DFT results

With r2SCAN+rVV10, we obtain for the HfTiTe4 homobilayer a normal stiffness Kn of 54.6 GPa/nm, an interlayer shear force constant per unit area of 21.3 GPa/nm and an interlayer gap between outermost atomic planes of 3.224 angstrom.